Calculated properties

Formula  Symmetry  Case  Theory  Remark  Result  experiment
Bi16Sc15ZrS48  R3  -  r2SCAN  -  density ρ 4.88 g/cm³; formation energy with respect to competing phases 50 meV atom⁻¹; atomisation energy per atom 4.31 eV/atom; electronic DOS g(EF) 0.00 per eV per atom  -
LiGa2SbSe2  I-4m2  -  r2SCAN+rVV10  -  density ρ 4.75 g/cm³; formation energy with respect to competing phases 65 meV atom⁻¹; atomisation energy per atom 3.35 eV/atom  -
Ba4CaPdSi8B4O28  Fmm2  -  r2SCAN  -  density ρ 3.83 g/cm³; formation energy with respect to competing phases 12 meV atom⁻¹; atomisation energy per atom 6.37 eV/atom  -
amorphous Ta57Hf43 oxide  -  -  r2SCAN+rVV10  a learned potential made the glass  density ρ 8.219 g/cm³; Young modulus 114.504 GPa; average cation coordination number 5.951; mean bond length ⟨d⟩ 2.024 Å; formation energy -3.297 eV/atom  -
Ca2Ag2Zn  P4/mbm  -  r2SCAN  -  density ρ 4.99 g/cm³  -
intermetallic Pd2Zn  I4/mmm  -  r2SCAN  -  density ρ 10.81 g/cm³; formation energy with respect to competing phases 13 meV atom⁻¹; atomisation energy per atom 3.69 eV/atom; electronic DOS g(EF) 0.30 per eV per atom  -
Mn4CrSi3 (manganese chromium silicide)  I4/mcm  -  r2SCAN  doubtful  density ρ 6.000 g/cm³; average nearest-neighbor distance 2.405 Å; unit-cell edge length a 9.208 Å; unit cell dimension c 4.648 Å; average distance from the Mn site to its 15 nearest neighbors 2.740 Å  -
IrIn16Sb16  I-43m  -  r2SCAN+rVV10  -  density ρ 5.94 g/cm³; atomisation energy per atom 2.95 eV/atom  -
amorphous Si19Sb43Te10Se28 (at.%)  -  -  r2SCAN+rVV10  a learned potential made the glass  density ρ 4.927 g/cm³; Young modulus 25.009 GPa; mean coordination number (MCN) 2.867; mean bond length ⟨d⟩ 2.633 Å; formation energy -0.070 eV/atom  -
Sc2InN2 (scandium indium nitride)  Immm  -  r2SCAN  -  density ρ 4.67 g/cm³; formation energy with respect to competing phases 356 meV atom⁻¹; atomisation energy per atom 5.39 eV/atom; electronic DOS g(EF) 0.18 per eV per atom  -
BaCo2RuO5 (barium cobalt ruthenium oxide)  Cm  -  r2SCAN+U  -  density ρ 6.26 g/cm³; formation energy with respect to competing phases 53 meV atom⁻¹; electronic DOS g(EF) 0.13 per eV per atom  -
W2MoSe3STe2  P1  P1 ordering, 38% unlike pairs  HSE06+D3  -  density ρ 8.488 g/cm³; average nearest-neighbor distance 2.517 Å; unit-cell edge length a 6.643 Å; lattice constant b 7.031 Å; unit cell dimension c 8.767 Å  -
FePO4  P6422  -  r2SCAN+U  -  density ρ 2.60 g/cm³  FePO4 (α, P3121): density 3.05 g/cm³
Cu2MgGeSe4  I-4  -  r2SCAN+rVV10  -  density ρ 5.02 g/cm³; formation energy with respect to competing phases 31 meV atom⁻¹; atomisation energy per atom 3.68 eV/atom  -
Na2Be2Ni7ScAl12O36  P1  -  r2SCAN  -  density ρ 4.33 g/cm³; formation energy with respect to competing phases 38 meV atom⁻¹; atomisation energy per atom 5.62 eV/atom  -
BaTiS3 (barium titanium sulfide)  Cmc21  -  r2SCAN  elastically unstable  density ρ 3.99 g/cm³  -
1T-PdS2  P-3m1  -  optB86b-vdW  -  density ρ 5.49 g/cm³; formation energy with respect to competing phases 50 meV atom⁻¹; electronic DOS g(EF) 0.34 per eV per atom  PdS2 (orthorhombic, Pbca): density 4.71 g/cm³
Pb3Si5  Cm  -  r2SCAN  -  density ρ 5.883 g/cm³; average nearest-neighbor distance 2.475 Å; unit-cell edge length a 14.06 Å; lattice constant b 4.217 Å; unit cell dimension c 7.352 Å; angle between the a and c axes of the conventional cell 99.22 deg  -
MgCu2SiSe4  I-42m  -  r2SCAN  -  density ρ 4.689 g/cm³; average nearest-neighbor distance 2.366 Å; unit-cell edge length a 5.681 Å; unit cell dimension c 10.87 Å; average distance from the Mg site to its 4 nearest neighbors 2.591 Å  MgCu2SiSe4 (orthorhombic, Pmn21): density 4.676 g/cm³ (single crystal, calculated from X-ray cell)
amorphous Ca80Al20  -  -  r2SCAN  a learned potential made the glass  density ρ 1.67 g/cm³  -
FeGa7(BAs4O16)(AsO4)5  C2  -  r2SCAN+U  -  density ρ 4.13 g/cm³; formation energy with respect to competing phases 15 meV atom⁻¹  -
YSc5Se3S3  Cm  -  r2SCAN  -  density ρ 4.549 g/cm³; average nearest-neighbor distance 2.629 Å; unit-cell edge length a 6.452 Å; lattice constant b 11.18 Å; unit cell dimension c 6.893 Å; angle between the a and c axes of the conventional cell 108.2 deg  -
CuZrSbO5  P21/c  -  r2SCAN+rVV10  -  density ρ 6.40 g/cm³; formation energy with respect to competing phases 90 meV atom⁻¹  -
Li5Al4  P-3m1  -  r2SCAN  -  density ρ 1.64 g/cm³; formation energy with respect to competing phases -4 meV atom⁻¹; atomisation energy per atom 2.67 eV/atom; electronic DOS g(EF) 0.14 per eV per atom  -